formula	space group	method	net moment per formula unit [μB]
RbAu(IO$_{3}$)$_{4}$	C2	r²SCAN	0.00
tantalum vanadium tungsten sulfide (TaVW$_{2}$S$_{8}$)	Pmm2	r2SCAN+rVV10	0.00
lithium tantalum tungsten oxide (LiTaWO$_{6}$)	Ima2	GGA-PBE	0.00
Cs2SnGeCl6	Fm-3m	HSEsol	0.00
BeB2O4	Pna21	r²SCAN	0.00
Ti2W3N6	P63/mcm	r²SCAN	0.00
intermetallic Fe$_{5}$Ni	Cmmm	r²SCAN	13.70
LiAl$_{2}$O$_{2}$N	Pnnm	r2SCAN+rVV10	0.00
copper cobalt indium oxide (CuCoInO$_{4}$)	Cm	r2SCAN+U	0.00
La3CdMn4O12	R-3c	r2SCAN+U	15.0
CsNaP$_{2}$S$_{6}$	C2	r2SCAN+rVV10	0.00
niobium iron phosphide (Nb$_{2}$FeP$_{3}$)	R-3c	GGA-PBE	0.00